First-principles data

formula & space group & functional & result \\
\hline
tantalum niobium tungsten boride TaNbW₂B₄ & Pmm2 & DFT (r2SCAN) & interband ε2 (3 eV) 15; interband ε2 (5 eV) 15 \\
intermetallic Ni₂Cu₃Zn₄ & C2/m & DFT (r2SCAN) & interband ε2 (0.5 eV) 62; interband ε2 (0.75 eV) 40; interband ε2 (1 eV) 26; interband ε2 (1.25 eV) 18; interband ε2 (1.5 eV) 13; interband ε2 (2 eV) 11 \\
intermetallic HfMn₃Rh₄ & Im3̄m & DFT (r2SCAN) & interband ε2 (0.5 eV) 33; interband ε2 (0.75 eV) 17; interband ε2 (1 eV) 19; interband ε2 (1.25 eV) 42; interband ε2 (1.5 eV) 31; interband ε2 (2 eV) 16 \\
intermetallic CaTi₂Pt₂ & I4/mmm & DFT (r2SCAN) & interband ε2 (3 eV) 8.1; interband ε2 (5 eV) 13 \\
intermetallic RhPd₄Al₅ & P4/mmm & DFT (r2SCAN) & interband ε2 (3 eV) 7.4; interband ε2 (5 eV) 5.2 \\
tantalum germanide Ta₅Ge & Cmmm & DFT (r2SCAN) & interband ε2 (0.5 eV) 75; interband ε2 (0.75 eV) 59; interband ε2 (1 eV) 43; interband ε2 (1.25 eV) 38; interband ε2 (1.5 eV) 31; interband ε2 (2 eV) 27 \\
yttrium iridium hydride YIrH₅ & Immm & DFT (r2SCAN) & interband ε2 (0.5 eV) 0.00; interband ε2 (0.75 eV) 0.00; interband ε2 (1 eV) 0.01; interband ε2 (1.25 eV) 0.25; interband ε2 (1.5 eV) 0.68; interband ε2 (2 eV) 1.3 \\
lanthanum magnesium copper germanide LaMgCuGe₂ & I4̄m2 & DFT (r2SCAN) & interband ε2 (3 eV) 15; interband ε2 (5 eV) 8.8 \\
intermetallic Sc₂MgPt₂ & Immm & DFT (r2SCAN) & interband ε2 (3 eV) 9.4; interband ε2 (5 eV) 8.4 \\
Ta₄BP & P4/mcc & DFT (r2SCAN) & interband ε2 (3 eV) 17; interband ε2 (5 eV) 12 \\
intermetallic Ag₄In & I4/m & DFT (r2SCAN) & interband ε2 (0.5 eV) 68; interband ε2 (0.75 eV) 39; interband ε2 (1 eV) 14; interband ε2 (1.25 eV) 7.0; interband ε2 (1.5 eV) 4.7; interband ε2 (2 eV) 6.4 \\
Y₃CSe₂ & Immm & DFT (r2SCAN) & interband ε2 (0.5 eV) 9.0; interband ε2 (0.75 eV) 1.8; interband ε2 (1 eV) 0.17; interband ε2 (1.25 eV) 0.12; interband ε2 (1.5 eV) 0.32; interband ε2 (2 eV) 3.2 \\
intermetallic Ag₃Al₄ & I4mm & DFT (r2SCAN) & interband ε2 (3 eV) 11; interband ε2 (5 eV) 2.2 \\
lanthanum nickel gold arsenide La₂Ni₄AuAs₃ & P4̄m2 & DFT (r2SCAN) & interband ε2 (3 eV) 9.7; interband ε2 (5 eV) 7.9 \\
Mg8Cu2Ag & C2/m & DFT (r2SCAN) & interband ε2 (0.5 eV) 74; interband ε2 (0.75 eV) 41; interband ε2 (1 eV) 43; interband ε2 (1.25 eV) 52; interband ε2 (1.5 eV) 41; interband ε2 (2 eV) 20 \\
barium strontium bismuth oxide Ba₄SrBi₃O₁₂ & Im3̄m & DFT (r2SCAN) & interband ε2 (0.5 eV) 0.80; interband ε2 (0.75 eV) 0.62; interband ε2 (1 eV) 0.30; interband ε2 (1.25 eV) 0.15; interband ε2 (1.5 eV) 0.09; interband ε2 (2 eV) 0.26 \\
HoCoGe2 & Cmcm & DFT (r2SCAN) & interband ε2 (3 eV) 13; interband ε2 (5 eV) 11 \\
SrPdZnGa2 & I-4m2 & DFT (r2SCAN) & interband ε2 (0.5 eV) 52; interband ε2 (0.75 eV) 40; interband ε2 (1 eV) 21; interband ε2 (1.25 eV) 18; interband ε2 (1.5 eV) 19; interband ε2 (2 eV) 15 \\
intermetallic Cu₆AuAl₂ & P1̄ & DFT (r2SCAN) & interband ε2 (0.5 eV) 85; interband ε2 (0.75 eV) 37; interband ε2 (1 eV) 20; interband ε2 (1.25 eV) 9.5; interband ε2 (1.5 eV) 6.0; interband ε2 (2 eV) 3.7 \\
intermetallic Li₆AuSn & R3̄m & DFT (r2SCAN) & interband ε2 (0.5 eV) 42; interband ε2 (0.75 eV) 18; interband ε2 (1 eV) 13; interband ε2 (1.25 eV) 15; interband ε2 (1.5 eV) 22; interband ε2 (2 eV) 15 \\
MgRhIn2 & Cmcm & DFT (r2SCAN) & interband ε2 (3 eV) 17; interband ε2 (5 eV) 6.5 \\
tetragonal ErSi₂ & - & DFT (r2SCAN) & interband ε2 (0.5 eV) 68; interband ε2 (0.75 eV) 65; interband ε2 (1 eV) 61; interband ε2 (1.25 eV) 36; interband ε2 (1.5 eV) 31; interband ε2 (2 eV) 23 \\
TiPt2Al2 & Pmmn & DFT (r2SCAN) & interband ε2 (3 eV) 13; interband ε2 (5 eV) 10 \\
intermetallic MgIn₂Ga₉ & P4/mmm & DFT (r2SCAN) & interband ε2 (3 eV) 6.8; interband ε2 (5 eV) 1.7 \\